Calculated properties

Task: estimate the r2SCAN meta-GGA result for K2Nb3O5Cl7 (C2/c, no. 15).
Answer: unit cell volume 1534 Å³ and number of formula units Z 4

Task: estimate the PET-OMat-S (machine-learned potential) result for La2CeSn3Bi6 (C2/m, no. 12).
Answer: unit cell volume (24 atoms) 719.0 Å³